First-principles data

monoclinic Tl2Cr2TeSe6 (C2/m, monoclinic)
functional: r2SCAN+rVV10
energy above hull (E_hull): 14 meV/atom
cohesive energy (E_coh): 3.33 eV per atom
volumetric mass density: 6.46 g cm⁻³
SOC-corrected formation energy: -0.496 eV per atom

Y4MgGa3 (P4/mmm)
functional: r²SCAN
density of states at the Fermi level: 0.56 per eV per atom

tetragonal In2GeTe (I-42d, tetragonal)
functional: PET-OMat-S+D3(BJ) (machine-learned potential)
volume per atom: 32.9 Å^3/atom

cubic Ni2PdSe4 (Fd-3m, cubic)
functional: r²SCAN
saturation magnetisation μ_0M_s: 0.038 T
Fermi-level spin polarization: 33 %

rhombohedral Zr2Co3Ni (R-3m, rhombohedral)
functional: r2SCAN with spin–orbit coupling
orbital moment of Co for c-axis magnetisation: 0.061 μB
orbital moment of Ni for c-axis magnetisation: 0.008 μB
cobalt orbital moment m_orb for S ∥ a: 0.071 μB

triclinic Gd4Zr3O12(1 1 1) surface (P-1, triclinic), O termination above O and O
functional: r²SCAN
specific surface energy: 0.96 J m⁻²

TiP-type HfP (P63/mmc), electrons
functional: r2SCAN with spin–orbit coupling
remark: The undoped crystal's own electrons and holes change the coefficient by 10 μV/K or more up to 10²¹ per cm³ at 300 K, up to 10²¹ at 600 K and up to 10²¹ at 900 K, and the second set's often at heavier doping and lower temperature too. Those values hang on the overlap, and on giving electrons and holes the same relaxation time. r2SCAN can close a real gap
300 K Seebeck coefficient when doped to 1e+20 carriers per cubic centimeter: -16 uV/K
300 K Seebeck coefficient when doped to 1e+21 carriers per cubic centimeter: -15 uV/K

monoclinic MnTa2S6 (C2/m, monoclinic)
functional: r2SCAN+rVV10
theoretical band gap of the monolayer: 0.28 eV
theoretical minimum vertical band gap of the free-standing layer: 0.33 eV
theoretical energy gap of an isolated layer including spin–orbit effects: 0.28 eV

monoclinic Ga3AlN4 (Pm, monoclinic), positive charge carriers (holes)
functional: r2SCAN with spin–orbit coupling
600 K Seebeck coefficient when doped to 1e+18 carriers per cubic centimeter: 718 uV/K
600 K Seebeck coefficient when doped to 1e+19 carriers per cubic centimeter: 520 uV/K
600 K Seebeck coefficient when doped to 1e+20 carriers per cubic centimeter: 326 uV/K
600 K Seebeck coefficient when doped to 1e+21 carriers per cubic centimeter: 152 uV/K

rhombohedral LiCaCl3 (R3c, rhombohedral)
functional: HSE
incompressibility: 23 GPa

rhombohedral ZnGaF6 (R-3, rhombohedral)
functional: HSE
theoretical band gap: 1.10 eV

CePdSb2 (P4/nmm)
functional: r²SCAN
modulus of elasticity in shear: 31.5 GPa
modulus of elasticity in tension: 80.7 GPa
lateral contraction ratio ν: 0.28
volumetric mass density: 8.16 g cm⁻³
incompressibility K: 60.9 GPa
AU: 0.02